r²SCAN run on orthorhombic Y3Cu6Ga5 (Immm, #71) (remark: metallic, and in good metals electrons carry most of the heat) finished: bulk over shear modulus = 2.38, longitudinal sound speed = 4.75 km/s, transverse sound speed = 2.47 km/s, mean sound speed = 2.76 km/s, Debye temperature = 323 K, minimum lattice thermal conductivity = 0.83 W/(m K)
r²SCAN run on monoclinic Ca2LaIrO6 (P21/c, #14) finished: bulk over shear modulus = 2.52, longitudinal sound speed = 5.65 km/s, transverse sound speed = 2.88 km/s, mean sound speed = 3.22 km/s, Debye temperature = 401 K, minimum lattice thermal conductivity = 1.1 W/(m K)
r²SCAN run on Co4Ir5 (I4/mmm) (remark: metallic, and in good metals electrons carry most of the heat) finished: bulk over shear modulus = 1.91, longitudinal sound speed = 5.11 km/s, transverse sound speed = 2.84 km/s, mean sound speed = 3.16 km/s, Debye temperature = 401 K, minimum lattice thermal conductivity = 1.1 W/(m K)
r²SCAN run on monoclinic Sr3Zn2Al4 (C2/m, #12) (remark: metallic, and in good metals electrons carry most of the heat) finished: bulk over shear modulus = 1.32, longitudinal sound speed = 4.85 km/s, transverse sound speed = 2.98 km/s, mean sound speed = 3.29 km/s, Debye temperature = 331 K, minimum lattice thermal conductivity = 0.69 W/(m K)
r²SCAN+rVV10 run on monoclinic C13H7Cl2FO2 (P21, #4) finished: bulk over shear modulus = 2.48, longitudinal sound speed = 3.30 km/s, transverse sound speed = 1.69 km/s, mean sound speed = 1.90 km/s, Debye temperature = 252 K, minimum lattice thermal conductivity = 0.74 W/(m K)
r²SCAN run on tetragonal Ta2MnCoIr2Zn2 (P-4m2, #115) (remark: metallic, and in good metals electrons carry most of the heat) finished: bulk over shear modulus = 2.88, longitudinal sound speed = 4.59 km/s, transverse sound speed = 2.23 km/s, mean sound speed = 2.51 km/s, Debye temperature = 307 K, minimum lattice thermal conductivity = 0.85 W/(m K)
r²SCAN run on rhombohedral Ca3Ni2PdPt6 (R-3m, #166) (remark: metallic, and in good metals electrons carry most of the heat) finished: bulk over shear modulus = 2.30, longitudinal sound speed = 4.40 km/s, transverse sound speed = 2.31 km/s, mean sound speed = 2.58 km/s, Debye temperature = 295 K, minimum lattice thermal conductivity = 0.74 W/(m K)
r²SCAN run on tetragonal SrIr2GaSn (P4/nmm, #129) (remark: metallic, and in good metals electrons carry most of the heat) finished: bulk over shear modulus = 3.75, longitudinal sound speed = 3.91 km/s, transverse sound speed = 1.73 km/s, mean sound speed = 1.96 km/s, Debye temperature = 212 K, minimum lattice thermal conductivity = 0.54 W/(m K)
r²SCAN run on tetragonal Sr2Cu3GaGe4 (P-4m2, #115) (remark: metallic, and in good metals electrons carry most of the heat) finished: bulk over shear modulus = 2.09, longitudinal sound speed = 4.42 km/s, transverse sound speed = 2.39 km/s, mean sound speed = 2.67 km/s, Debye temperature = 298 K, minimum lattice thermal conductivity = 0.72 W/(m K)
r²SCAN+rVV10 run on orthorhombic Ag2MnSnSe4 (Pmn21, #31) finished: bulk over shear modulus = 4.34, longitudinal sound speed = 3.43 km/s, transverse sound speed = 1.44 km/s, mean sound speed = 1.63 km/s, Debye temperature = 163 K, minimum lattice thermal conductivity = 0.40 W/(m K)
r²SCAN+U run on trigonal Ba3YFe2O9 (P3m1, #156) finished: bulk over shear modulus = 2.00, longitudinal sound speed = 5.76 km/s, transverse sound speed = 3.16 km/s, mean sound speed = 3.52 km/s, Debye temperature = 434 K, minimum lattice thermal conductivity = 1.2 W/(m K)
r²SCAN+U run on trigonal Sr3Cr2MoO9 (P-3m1, #164) finished: bulk over shear modulus = 1.56, longitudinal sound speed = 7.46 km/s, transverse sound speed = 4.39 km/s, mean sound speed = 4.86 km/s, Debye temperature = 635 K, minimum lattice thermal conductivity = 1.7 W/(m K)